DFT results

orthorhombic CrSc$_2$B$_6$ in #55 by r²SCAN (remark: metallic, and in good metals electrons carry most of the heat) => bulk-to-shear modulus ratio 0.99, v$_l$ 11.0 km s⁻¹, shear sound velocity 7.21 km s⁻¹, mean acoustic wave velocity 7.89 km s⁻¹, T$_D$ 1116 K, glass limit of κ$_{lat}$ 3.2 W/mK
Re4Si7 in Cm by PBE+D3 => formation energy -0.51 eV per atom